{"compound": "Ag2ZnSnSe3Te", "space_group": "Cm", "method": "DFT (PBEsol)", "lowest optical phonon at the zone centre (negative if imaginary) [cm⁻¹]": 31.37}
{"compound": "Zn2Y", "space_group": "P-62m", "method": "DFT (PBEsol)", "lowest optical phonon at the zone centre (negative if imaginary) [cm⁻¹]": 91.13, "resistivity from phonons at 300 K (in the basal plane) [μΩ cm]": 65.68, "resistivity from phonons at 300 K (along c) [μΩ cm]": 47.53, "electron-phonon coupling constant λ": 0.637, "electrons' mean free path at 300 K [nm]": 2.816}
{"compound": "Cd2Hg2ZnSe5", "space_group": "Cm", "system": "+1.5% biaxial strain in the (001) plane, other dimensions held", "method": "Stillinger-Weber (force field)", "lowest optical phonon at the zone centre (negative if imaginary) [cm⁻¹]": 52.86}
{"compound": "YCsTe2", "space_group": "P63/mmc", "method": "DFT (PBEsol)", "lowest optical phonon at the zone centre (negative if imaginary) [cm⁻¹]": 29.69, "mean electronic relative permittivity": 6.907, "mean lattice thermal conductivity at 300 K [W/(m K)]": 1.791, "lattice thermal conductivity across the c axis at 300 K [W/(m K)]": 1.991, "lattice thermal conductivity along the c axis at 300 K [W/(m K)]": 1.392, "mean lattice thermal conductivity at 300 K with a single isotope of each element [W/(m K)]": 1.797}